formula	space group	functional	remark	result
SnCd₂Se₂Te	P3m1, #156	PBEsol	-	cell volume V 149.4 Å³; number of formula units Z 1
Ag₂HgSiTe₄	I4̄2m, #121	r²SCAN	-	cell volume V 505.7 Å³; number of atoms in the cell 16
AlB2-type BaGa₂	P6/mmm, #191	PBEsol	-	cell volume V (Z = 1) 83.25 Å³
K₂CeSbSe₄	P2/m, #10	r²SCAN+rVV10	-	cell volume V (Z = 1) 240.1 Å³
Sc₃TiAl₈	R3m, #160	r²SCAN	-	cell volume V (hexagonal axes, 36 atoms) 627.8 Å³
Ga₃PAs₂	Imm2, #44	LDA	-	cell volume V 256.0 Å³; number of atoms in the cell 12
Lu5In3O	I4/mcm	r²SCAN	-	cell volume V (Z = 4) 865.1 Å³
PtFe	Pm3̄m, #221	SevenNet-l3i5 (machine-learned potential)	not the ground state	cell volume V 28.77 Å³; number of atoms in the cell 2; volume per atom 14.38 Å³
Al6As5Se	C2/m	PBEsol	-	cell volume V (24 atoms) 436.7 Å³
TiRu₂Ni	P4/mmm, #123	r²SCAN+rVV10	-	cell volume V (4 atoms) 52.04 Å³; volume per atom 13.01 Å³
ZnGa2HfN4	I-42m	HSE06	-	cell volume V 198.7 Å³; number of formula units Z 2
Cs2WO2F4	C2/m	PBEsol	-	cell volume V 340.4 Å³; number of formula units Z 2
CaMg2NBi	P4/mmm	r²SCAN+D3(BJ)	-	cell volume V 94.29 Å³; number of formula units Z 1
VO₂	C2/m, #12	PBE	-	cell volume V (Z = 8) 411.6 Å³
Ca₆SnO₈	Fm3̄m, #225	rigid-ion Morse (force field)	-	cell volume V 863.3 Å³; number of atoms in the cell 60
PbSn₂Se₃	P3̄m1, #164	mBEEF	-	cell volume V 168.1 Å³; number of formula units Z 1; volume per atom 28.02 Å³